Computed values

| Crystal | Space group | Functional | Calculated onset above band gap [eV] | Onset of direct absorption at 10 per μm [eV] | Direct absorption at 589 nm [per μm] | Efficiency of an ideal solar cell 0.5 μm thick by direct absorption [%] |
|---|---|---|---|---|---|---|
| RbLiSnS2 | C2/m | r2SCAN+rVV10 shifted to the HSE06 gap | 0.54 | 3.19 | 0.00 | 9.3 |
| MnRhSnO6 | P42nm | r2SCAN+U shifted to the HSE06 gap | 0.06 | 1.70 | 14 | 28.8 |
| LaZnInSe3 | P21/m | r2SCAN+rVV10 shifted to the HSE06 gap | 0.25 | 2.88 | 0.00 | 14.6 |
| Na3LiMo2O6 | P-1 | r2SCAN+U shifted to the HSE06 gap | 0.30 | 3.90 | 0.68 | 11.3 |